First-principles data

According to r2SCAN, AsNdPd (space group P6₃/mmc) has a modulus of elasticity in shear of 43.5 GPa, a Young modulus of 115 GPa, a Poisson ratio (ν) of 0.32, a ρ_calc of 8.39 g/cm³, a bulk modulus under hydrostatic loading of 101 GPa and an elastic anisotropy index Aᵁ of 0.19. According to r²SCAN+U, F₆MgNi₂ (space group P3̄1m) has a modulus of elasticity in shear of 50.5 GPa, a Young modulus of 131 GPa, a Poisson ratio (ν) of 0.30, a ρ_calc of 4.35 g/cm³, a bulk modulus under hydrostatic loading of 107 GPa and an elastic anisotropy index Aᵁ of 0.49. At the r2SCAN level, ErPtSn (space group P-62m) shows a modulus of elasticity in shear of 61.3 GPa, a Young modulus of 158 GPa, a Poisson ratio (ν) of 0.29, a ρ_calc of 12.6 g/cm³, a bulk modulus under hydrostatic loading of 124 GPa and an elastic anisotropy index Aᵁ of 0.16. According to r2SCAN, Ba₂LaMn₂O₇ (space group I4/mmm) has a modulus of elasticity in shear of 68 GPa and a Young modulus of 175 GPa.